First-principles data

HSE06 run on ScGa7N8 (Cm), Sc vacancy finished: PL band width W(300 K) for hole capture by the -1 state = 0.42 eV
HSE06 run on CaCdSn2Se4 (P2/m), F on Se's site, site 2n at 0.25 0.5 0.24 finished: (+/0) defect level above the top of the valence band = 0.27 eV, (+/0) defect level below the bottom of the conduction band = 0.00 eV
r2SCAN run on Eu2H3Br (P-3m1) finished: magnetic moment = 2.3 μB/atom
SevenNet-l3i5 (machine-learned potential) run on Pt2Pd5 (C2/m), -2% biaxial strain in the (001) plane finished: elastic strain energy = 8.869 meV atom⁻¹, average in-plane stress (tensile positive) = -4.695 GPa
r2SCAN run on Ca2Cu7Al3 (#10) finished: magnetic moment = 0.0 μB/atom
r2SCAN run on Y2ScRu2 (#71) finished: bulk modulus = 96 GPa
r2SCAN run on Pd4Cu2Ag3 (C2/m) finished: enthalpy of formation = 0.0 eV/atom
r2SCAN+rVV10 run on CsSrPrBr6 (P-31c) (remark: 4f levels left out) finished: energy above hull (E_hull) = 74 meV atom⁻¹, volumetric mass density = 3.63 g/cm^3
HSE06 run on La4CuMn3O12 (P-1) finished: calculated spin-resolved band gap (one channel) = 4.01 eV
HSE06 run on Fe2Co3Ge (#164) finished: lowest optical-branch frequency at the BZ center (negative for an imaginary mode) = 185.2 cm⁻¹
r2SCAN run on CaRhSi (#14) finished: ħω_p = 2.52 eV, rms band velocity at the Fermi level = 3.91 ×10⁵ m/s, λ × ρ0 = 32.4 ×10⁻¹⁶ Ω m², lowest Drude plasma frequency = 1.77 eV, maximum Drude plasma frequency = 2.91 eV, ρλ product along the best axis = 25.1 ×10⁻¹⁶ Ω m²
PBEsol run on BaPd2Ge (#194) finished: elastic modulus C33 = 94.33 GPa, elastic modulus C44 = 12.52 GPa, isotropic Poisson ratio (VRH) = 0.343, polycrystalline longitudinal elastic wave velocity vl = 3.614 km/s, polycrystalline transverse sound velocity = 1.766 km/s, Debye characteristic temperature from elastic data = 208.2 K
r2SCAN run on La3AlSn3 (#12) finished: mean Bader charge on lanthanum atoms = 1.29 e, mean Bader charge on aluminum atoms = 0.32 e, mean Bader charge on tin atoms = -1.40 e
r2SCAN run on NaOsO4 (I41/a) finished: atomization energy per atom with SOC = 4.72 eV/atom
r2SCAN with HSE06 band edges run on Li2CN2 (lithium cyanamide) (#139), native Li interstitial (Li_i), in the growth that favours it most (remark: further charges may be stable) finished: defect formation energy at the valence band maximum (q = +1) = -2.31 eV
r2SCAN+rVV10 run on K3Y2US6 (#12) finished: magnetic moment = 0.2 μB/atom
PBEsol run on SrCo2Ge2 (I4/mmm) finished: volume per atom = 17 Å3/atom
r2SCAN run on La6In2CO (#225) finished: ħω_p = 3.07 eV, rms band velocity at the Fermi level = 4.71 ×10⁵ m/s, λ × ρ0 = 24.9 ×10⁻¹⁶ Ω m²
r2SCAN run on rhombohedral perovskite praseodymium aluminate finished: me* (DOS) = 1.2 m₀, Nc at 300 K = 3.2e+19 cm⁻³, spacing of the two lowest CBs = 0.00 eV, effective mass of holes = 1.9 m₀, hole DOS effective mass = 6.8 m₀, effective density of states in the valence band at 300 K = 4.4e+20 cm⁻³
r2SCAN+rVV10 run on Pb7SnTe8 (Fm-3m), neutral Sn vacancy, Sn-rich finished: defect formation energy = 0.9 eV
r2SCAN+SOC run on Sr4SbNTe (#63) (remark: The undoped crystal's own electrons and holes change the coefficient by 10 μV/K or more up to 10¹⁹ per cm³ at 900 K, and the second set's often at heavier doping and lower temperature too. Those values hang on the gap, and on giving electrons and holes the same relaxation time. r2SCAN usually makes a gap too narrow. HSE06 gives these bands a gap of 1.09 eV) finished: Sa (undoped, 600 K) = -170 uV/K, Sa (undoped, 900 K) = -117 uV/K, intrinsic Seebeck coefficient along the b axis at 600 K = -244 uV/K, intrinsic Seebeck coefficient along the b axis at 900 K = -245 uV/K, Sc (undoped, 600 K) = -166 uV/K, Sc (undoped, 900 K) = -114 uV/K
r2SCAN run on KRhSe2 (#160) finished: CBM effective mass = 0.36 m₀
PET-MAD-S 1.6 (machine-learned potential) run on LaPdZnGe2 (#119), -2% biaxial strain in the (110) plane (remark: without LO-TO splitting) finished: highest optical phonon frequency at Γ = 233 cm⁻¹
r2SCAN run on Ag2BaSrSb2 (#115) finished: lowest optical-branch frequency at the BZ center (negative for an imaginary mode) = -33.47 cm⁻¹